compound, symmetry, theory, Sommerfeld parameter γ [mJ/(mol K²)]
tetragonal ZrWCoSi2, No. 119, PBEsol+DMFT, 21.505
zinc-blende CoN, -, PBEsol+DMFT, 5.106